Within r2SCAN meta-GGA, Cu3Au4Ga (space group Pmma) is found to have an imaginary part of the dielectric constant due to interband transitions at 3 eV of 8.5 and an imaginary part of the dielectric constant due to interband transitions at 5 eV of 5.3.
Ti2AlSi2 (space group Immm) was studied in DFT (PBEsol) (remark: without LO-TO splitting), where its ω_max(Γ) equals 495 cm⁻¹.
Zn3GaRhO6 (space group R3m) was studied in r2SCAN meta-GGA, where its electron band mass equals 0.35 m_0.
FeV(PO4)2F2 (space group P-1) was studied in r2SCAN+U shifted to the HSE06 gap, where its calculated blueshift of the absorption onset from the bandgap equals 0.08 eV, its E_onset (direct absorption, α = 10/μm) equals 2.60 eV, its direct contribution to the absorption coefficient at 589 nm equals 0.00 per μm and its limiting efficiency of a 0.5-micrometre-thick solar cell based on the direct absorption spectrum equals 12.6 %.
Within r2SCAN meta-GGA, CrPt2Al (space group P4/mmm) is found to have a calculated density of 13.32 g cm⁻³, a mean nearest-neighbor separation of 2.709 angstrom, a lattice parameter a of 3.998 angstrom, a cell parameter along the c axis of 3.658 angstrom and an average distance from the Al site to its 12 nearest neighbors of 2.749 angstrom.
Within r2SCAN meta-GGA, NiAuIn2 (space group P-3m1) (remark: metallic, and in good metals electrons carry most of the heat) is found to have a Pugh's ratio B/G of 3.55, a longitudinal sound velocity vL of 3.63 km s⁻¹, a transverse sound velocity of 1.64 km s⁻¹, an average speed of sound of 1.85 km s⁻¹, a Debye characteristic temperature of 205 K and a minimum phonon thermal conductivity of 0.53 W/(m K).
Ba7Ir12B12 (space group R-3m) was studied in r2SCAN meta-GGA, where its intraband plasma frequency equals 1.61 eV, its Fermi velocity vF (rms) equals 2.80 ×10⁵ m/s, its λ × ρ0 equals 57.0 ×10⁻¹⁶ Ω m², its lowest plasma frequency ωp equals 1.59 eV, its maximum plasma energy ħω_p equals 1.66 eV and its best-axis ρλ equals 48.5 ×10⁻¹⁶ Ω m².
CdCN2 (space group R-3m) was studied in DD-r2SCANH, where its calculated electronic band gap equals 4.3 eV.
Within r2SCAN+rVV10, BaSr2As4 (space group Fdd2) (T = 600 K) is found to have a frequency below which phonons contribute 50% of κL in 100 nm grains of 36 cm⁻¹ and a frequency below which phonons contribute 90% of κL in 100 nm grains of 84 cm⁻¹.
Sr3CeTh2P6 (space group C2/m) was studied in r2SCAN+rVV10 shifted to the HSE06 gap, where its static refractive index n(0) equals 3.33, its ε∞ equals 11.1, its refractive index at 589 nm equals 2.94, its long-wavelength birefringence equals 0.316, its birefringence at a wavelength of 589 nm equals 0.010 and its E_onset (direct absorption, α = 1/μm) equals 1.41 eV.
Within PET-OMAD-S (machine-learned potential), Cs2Ba2AsSb (space group P4mm) is found to have a single-crystal elastic constant C44 of 1.25 GPa, a polycrystalline Poisson's ratio ν (Hill average) of 0.373, a speed of sound (longitudinal, polycrystalline) of 2.059 km s⁻¹, a polycrystalline transverse sound velocity of 0.927 km s⁻¹ and a Debye temperature from elastic constants of 86.13 K.
Bi5As4Te (space group Immm) was studied in DFT (PBEsol), where its formation energy equals 0.0 eV per atom.
HgBeSe2 (space group I-42d) was studied in r2SCAN meta-GGA, where its B0 equals 63 GPa.
Within SOGGA, MnRh2Al3 (space group P4/mmm) (in the MnCo2Al3 lattice) is found to have a magnetic moment per atom of 0.2 μB per atom.
Within r2SCAN meta-GGA, AgIrF5 (space group C2/c) is found to have an AFM ordering temperature (TN) of 8.4 K, a molecular-field ordering temperature of 15 K, a Curie–Weiss temperature of 6.9 K, a magnon band width of 15 meV, a max. magnon speed of 2.1 km s⁻¹ and a minimum spin-wave velocity of 0.54 km s⁻¹.
Within r2SCAN+rVV10, K3NaCe2S6 (space group C2/m) is found to have a calculated minimum direct band gap of 1.59 eV.
Within HSE06 hybrid DFT, CdSc2Zr (space group P4/mmm) is found to have a density of electronic states g(E) within roughly 0.2 eV on either side of the Fermi level of 0.533 states/eV per atom.
La2Ag2O2SeS (space group P4mm) was studied in r2SCAN meta-GGA, where its electron band mass equals 0.37 m_0.
Within HSE06 hybrid DFT, Sr3Po2Se (space group P-3m1) is found to have a calculated minimum direct band gap of 2.49 eV, a calculated energy gap including spin-orbit interaction of 1.38 eV and a calculated smallest direct gap including spin–orbit coupling (SOC) of 1.72 eV.
CaTi(BO3)2 (space group R-3) was studied in Boltzmann equation in r2SCAN, where its ratio of coherence conductivity κc to total lattice thermal conductivity κL at 300 K (BTE with the r2SCAN functional) equals 4.62 %, its ratio of maximum to minimum directional lattice thermal conductivity at 300 K from the Boltzmann transport equation with the r2SCAN functional equals 1.69, its lattice thermal conductivity along the least conductive direction at 300 K (BTE, r2SCAN) equals 5.91 W/(m K), its mean relative phonon linewidth at 300 K (r2SCAN) equals 1.5 % and its lattice thermal conductivity (κxx + κyy + κzz)/3 at 300 K (r2SCAN, BTE) equals 8.61 W/(m K).
Sr4Au3Zn (space group Pmm2) was studied in r2SCAN meta-GGA (remark: metallic, and in good metals electrons carry most of the heat), where its Pugh's ratio B/G equals 2.28, its longitudinal sound velocity vL equals 2.92 km s⁻¹, its transverse sound velocity equals 1.53 km s⁻¹, its average speed of sound equals 1.72 km s⁻¹, its Debye characteristic temperature equals 165 K and its minimum phonon thermal conductivity equals 0.35 W/(m K).
P-site C (C_P) in Ag3Sn2Ge3P6 (space group I-43m) (optimal growth conditions for forming the defect) was studied in r2SCAN with HSE06 band edges, where its E_f(q = 0, EF = E_VBM) equals 2.24 eV and its E_f(q = -1, EF = E_VBM) equals 2.26 eV.
ZnPdGaO4 (110) (space group C2/m) (top layer Zn, then 4 O) was studied in r2SCAN meta-GGA, where its WF equals 6.0 eV.
V6Mo (space group R-3) was studied in r2SCAN meta-GGA, where its elastic constant C15 equals 21.1 GPa.
A Zn-on-Cd antisite defect (Zn_Cd) in CdZnTe2 (space group Cm) (2a (0.24, 0, 0.91), allowed μi giving the lowest defect ΔHf) was studied in r2SCAN+rVV10 with HSE06 band edges, where its defect formation energy E^f for a mid-gap Fermi level equals -0.01 eV.
Within r2SCAN meta-GGA, LaGdO2 (space group R-3m) is found to have a maximum atomic magnetic moment μ_max of 6.86 μB, a magnetization of 0.00 T, a magnitude of the spin polarization at the Fermi level of 0.00 % and a ferromagnetic stabilization energy relative to the lowest competing magnetic order of -9 meV per magnetic atom.
CoGe(BO3)2 (space group R-3) (at 300 K) was studied in r2SCAN+U, where its lattice thermal conductivity κL equals 19 W/(m K), its kL (no isotope scattering) equals 20 W/(m K), its lattice thermal conductivity at a grain size of 100 nm equals 12 W/(m K), its lattice heat diffusivity equals 6.8 mm²/s, its isochoric heat capacity Cv equals 2.85 MJ/(m³ K) and its mode-heat-capacity-weighted average anharmonic linewidth as a percentage of frequency equals 0.84.
ErMgPd (space group P-62m) was studied in r2SCAN meta-GGA, where its Fermi-level density of states equals 0.73 per eV per atom.
N vacancy in wurtzite GaN (space group P63mc) was studied in HSE06 hybrid DFT, where its transition level (1+/3+) above Ev equals 0.43 eV, its transition level (1+/3+) below Ec equals 2.77 eV, its donor level (0/1+) above Ev equals 3.09 eV and its donor level (0/1+) below Ec equals 0.11 eV.
MgIn2TiO6 (space group R3) was studied in r2SCAN meta-GGA, where its lowest optical phonon frequency at Γ (imaginary shown as negative) equals 136.4 cm⁻¹.
TlInSnBr6 (space group P312) was studied in r2SCAN+rVV10, where its formation energy equals -0.9 eV per atom.
Within r2SCAN with HSE06 band edges, Br-site Se (Se_Br) in K2(OH)Br (space group P2_1/m) (optimal growth conditions for forming the defect) is found to have a defect formation energy E^f for a mid-gap Fermi level of 0.85 eV.